First-principles data

Formula	Space group	Case	Functional	Quasiparticle weight Z at the Fermi level by G0W0 from r2SCAN	Narrowing of the bands at the Fermi level by G0W0 from r2SCAN [%]	Occupied bandwidth by G0W0 from r2SCAN [eV]
barium gallium nitride Ba₂GaN₂	I4/mmm, tetragonal	start: r²SCAN	G0W0@r2SCAN	0.65	-1	0.78